compound	symmetry	theory	result
LiYZnBi2	P63/mmc	r2SCAN meta-GGA	mass per unit volume 7.19 g/cm³; energy relative to the most stable decomposition products 107 meV/atom; cohesive energy per atom 2.88 eV/atom; total DOS at the Fermi energy 0.15 per eV per atom
BaSF	Cmce	r2SCAN meta-GGA	compression modulus 52 GPa
GaAl2PN2	Cm	DFT (PBEsol)	volume 13 Å³ per atom
tetragonal InTl$_{2}$Te$_{2}$Se$_{2}$	P$\bar{4}$m2, no. 115	r²SCAN+rVV10	solar absorptance of a flat surface 52 %; quasi-static Q$_{LSPR}$ (−ε$_{1}$/ε$_{2}$) at 633 nm 0.00; reflectance at 633 nm 38 %